{"compound": "TlF", "space_group": "P4/nmm, #129", "system": "external pressure of 2 GPa", "method": "HSE06+BSE", "refractive index at 589 nm with excitons": 2.707, "measured": "TlF (Pbcm) at ambient pressure: refractive index = 2.055 (at 589 nm)"}
{"compound": "IrCdNaH₆", "space_group": "F4̄3m, #216", "system": "fixed NaMgIrH₆ cell", "method": "HSE06+BSE", "refractive index at 589 nm with excitons": 2.399}
{"compound": "ordered Sc₀.₅Al₀.₅N", "space_group": "P3m1, #156", "system": "external pressure of 10 GPa", "method": "G0W0+BSE", "refractive index at 589 nm with excitons": 2.394}
{"compound": "Hf₂Y₂O₇", "space_group": "C2/m, #12", "method": "HSE06+BSE", "refractive index at 589 nm with excitons": 1.970}
{"compound": "post-perovskite MgGeO3", "space_group": "Cmcm", "method": "HSE06+BSE", "refractive index at 589 nm with excitons": 1.927, "measured": "MgGeO3 (phase not stated): refractive index = 1.741 (at 589 nm, least principal value)"}
{"compound": "AlBN₂", "space_group": "Pmn2₁, #31", "method": "HSE06+BSE", "refractive index at 589 nm with excitons": 2.221}